Calculated properties

Within PET-OMat-S (machine-learned potential), hexagonal Co$_6$PdRh [No. 187] is found to have a cell volume V of 95.44 Å³ and a number of formula units Z of 1.
NaCaAl(PO4)(OH)F2 [P21/m] was studied in DFT (r2SCAN), where its cell volume V equals 259.7 Å³ and its number of formula units Z equals 2.
Within DFT-PBEsol, tetragonal Hg$_2$MgS$_5$Zn$_2$ [No. 119] is found to have a cell volume V of 443.9 Å³ and a number of atoms in the cell of 20.
Within hybrid DFT (HSE06), monoclinic Al$_2$Ge$_2$ScY [No. 6] is found to have a cell volume V of 114.8 Å³ and a number of formula units Z of 1.